TlPaO4 (P-4m2) by PBEsol => unit cell volume (Z = 1) 79.50 Å³
VMo₂Te₆ (No. 12) by r2SCAN+rVV10 => unit cell volume 471.8 Å³, number of formula units Z 2
InAlPAs (No. 160) by PBEsol => unit cell volume (hexagonal axes, 12 atoms) 288.9 Å³, volume per atom 24.08 Å³
FeRh₄ZnSnPb (No. 119) by MACE-MPA-0 (machine-learned potential) => unit cell volume (32 atoms) 504.9 Å³
CsTlO₂ (No. 15) by r2SCAN => unit cell volume 376.8 Å³, number of atoms in the cell 16
cubic CsGeBr₃ (No. 221) by r2SCAN => unit cell volume 169.7 Å³, number of formula units Z 1
Rb₂Fe₂ZnO₄ (No. 15) by PBE+U => unit cell volume (36 atoms) 600.1 Å³
TiNb₂WN₄ (No. 25) by HSE06 => unit cell volume 80.01 Å³, number of formula units Z 1
BaB₆ (No. 221) by HSE06 => unit cell volume 77.08 Å³, number of formula units Z 1, volume per atom 11.01 Å³
C₃₆H₂₂Br₃N₁₀ (No. 2) by r2SCAN+D3(BJ) => unit cell volume (71 atoms) 841.2 Å³
CsK3RbF5 (Cm) by r2SCAN => unit cell volume 422.6 Å³, number of formula units Z 2
Y3Lu3Al2O2 (Fmmm) by HSE06 => unit cell volume 813.1 Å³, number of formula units Z 4, volume per atom 20.33 Å³
Na₄AgInH₈ (No. 65) by PBE => unit cell volume 426.0 Å³, number of formula units Z 2, volume per atom 15.21 Å³
BN (No. 187) by rVV10 => unit cell volume (4 atoms) 36.15 Å³
L10 MnPd (P4/mmm) by MS-PBEl => unit cell volume 29.40 Å³, number of formula units Z 1
K2CuHgI5 (Cc) by r2SCAN+rVV10 => unit cell volume (36 atoms) 1398 Å³, volume per atom 38.83 Å³
HfRu2Cu (P4/mmm) by r2SCAN => unit cell volume (Z = 1) 58.25 Å³
HfZr₄Zn (No. 123) by PET-OMat-S (machine-learned potential) => unit cell volume 130.0 Å³, number of atoms in the cell 6
ScRhGe (Pnma) by r2SCAN => unit cell volume 399.1 Å³, number of formula units Z 8
Si₃GeSn₂ (No. 156) by PBEsol => unit cell volume (12 atoms) 298.0 Å³, volume per atom 24.84 Å³
Sc₂InGaO₆ (No. 164) by PBEsol => unit cell volume 121.2 Å³, number of formula units Z 1, volume per atom 12.12 Å³
CoNiSi₄ (No. 166) by r2SCAN => unit cell volume (hexagonal axes, Z = 3) 227.6 Å³
PrCo3B2 (P6/mmm) by PBE => unit cell volume 68.64 Å³, number of atoms in the cell 6
TaV2Fe3 (P4/mmm) by PBEsol => unit cell volume 72.58 Å³, number of atoms in the cell 6